{"compound": "orthorhombic MgZnGeO4", "space_group": "Imma", "method": "r²SCAN+rVV10", "remark": "doubtful: it includes the strain energy of another functional's geometry", "formation energy [eV per atom]": -2.21}
{"compound": "C16H20B2N2", "space_group": "P-1", "method": "r²SCAN+D4", "formation energy [eV per atom]": 0.01}
{"compound": "triclinic C5H5BF3NO", "space_group": "P-1", "method": "r²SCAN+rVV10", "formation energy [eV per atom]": -0.94}
{"compound": "HfZrRu2N4", "space_group": "P3m1", "method": "HSE06+D3(BJ)", "remark": "doubtful: it includes the strain energy of another functional's geometry", "formation energy [eV per atom]": -0.60}
{"compound": "monoclinic SrSc2IrO6", "space_group": "P21/c", "system": "spin polarization neglected", "method": "DFT (r2SCAN)", "formation energy [eV per atom]": -2.78}
{"compound": "tetragonal BaAgInP2", "space_group": "I-4m2", "method": "HSEsol", "formation energy [eV per atom]": -0.59}
{"compound": "rhombohedral YAlPAs", "space_group": "R3m", "method": "hybrid DFT (HSE06)", "formation energy [eV per atom]": -0.89}
{"compound": "hexagonal LaHgGa", "space_group": "P63/mmc", "method": "DFT (r2SCAN)", "formation energy [eV per atom]": -0.63}
{"compound": "tetragonal CuAu2AsTe4", "space_group": "I-42m", "method": "optB88-vdW", "remark": "doubtful: it includes the strain energy of another functional's geometry", "formation energy [eV per atom]": 0.11}
{"compound": "hexagonal ordered YTe0.5Se0.5", "space_group": "P63/mmc", "method": "r²SCAN+rVV10", "formation energy [eV per atom]": -1.85}
{"compound": "rhombohedral UCo5", "space_group": "R-3m", "method": "DFT (r2SCAN)", "formation energy [eV per atom]": -0.02}
{"compound": "Eu2Cu2In", "space_group": "Immm", "method": "PET-OMat-S (machine-learned potential)", "formation energy [eV per atom]": -0.30}